First-principles data

HSE06+D3 predicts that (NH4)7SbH4(TeBr6)4 (P-43m, #215) has a unit-cell volume (Z = 1) of 1222 Å³ and a volume per atom of 17.97 Å³.